Computed values

1. orthorhombic SrThBr6 in Pmma, no. 51: r²SCAN+rVV10 vib. entropy (50 K) 59.2 J/(mol K), vib. entropy (100 K) 151.2 J/(mol K), vib. entropy (200 K) 274.4 J/(mol K), vib. entropy (298 K) 351.2 J/(mol K), vib. entropy (600 K) 488.8 J/(mol K), vib. entropy (1000 K) 590.4 J/(mol K)
2. orthorhombic Cs2CoSiO4 in Cmc2_1, no. 36: r²SCAN+U vib. entropy (50 K) 36.8 J/(mol K), vib. entropy (100 K) 87.2 J/(mol K), vib. entropy (200 K) 165.6 J/(mol K), vib. entropy (298 K) 222.4 J/(mol K), vib. entropy (600 K) 342.4 J/(mol K), vib. entropy (1000 K) 439.2 J/(mol K)
3. Zr4GaC2 in Cmcm: r2SCAN meta-GGA vib. entropy (50 K) 9.1 J/(mol K), vib. entropy (100 K) 43.4 J/(mol K), vib. entropy (200 K) 114.8 J/(mol K), vib. entropy (298 K) 169.4 J/(mol K), vib. entropy (600 K) 281.4 J/(mol K), vib. entropy (1000 K) 367.5 J/(mol K)
4. tetragonal Ba2GeSb4S10 in P4_2/mbc, no. 135: r²SCAN+rVV10 vib. entropy (50 K) 90 J/(mol K), vib. entropy (100 K) 231 J/(mol K), vib. entropy (200 K) 450 J/(mol K), vib. entropy (298 K) 602 J/(mol K), vib. entropy (600 K) 886 J/(mol K), vib. entropy (1000 K) 1100 J/(mol K)
5. tetragonal KNaNdNbO5 in P4/nmm, no. 129: r2SCAN meta-GGA vib. entropy (50 K) 18.9 J/(mol K), vib. entropy (100 K) 62.1 J/(mol K), vib. entropy (200 K) 145.8 J/(mol K), vib. entropy (298 K) 212.4 J/(mol K), vib. entropy (600 K) 351.9 J/(mol K), vib. entropy (1000 K) 461.7 J/(mol K)
6. orthorhombic SrYAgTe3 in Pnma, no. 62: r²SCAN+rVV10 vib. entropy (50 K) 49.2 J/(mol K), vib. entropy (100 K) 121.2 J/(mol K), vib. entropy (200 K) 214.2 J/(mol K), vib. entropy (298 K) 272.4 J/(mol K), vib. entropy (600 K) 375.6 J/(mol K), vib. entropy (1000 K) 451.8 J/(mol K)
7. triclinic Pd(AsF6)2 in P-1, no. 2: r²SCAN+rVV10 vib. entropy (50 K) 36 J/(mol K), vib. entropy (100 K) 102 J/(mol K), vib. entropy (200 K) 228 J/(mol K), vib. entropy (298 K) 333 J/(mol K), vib. entropy (600 K) 558 J/(mol K), vib. entropy (1000 K) 741 J/(mol K)
8. CuRh2O4 in I41/amd: r2SCAN meta-GGA vib. entropy (50 K) 8.4 J/(mol K), vib. entropy (100 K) 32.2 J/(mol K), vib. entropy (200 K) 84.0 J/(mol K), vib. entropy (298 K) 130.9 J/(mol K), vib. entropy (600 K) 235.9 J/(mol K), vib. entropy (1000 K) 321.3 J/(mol K)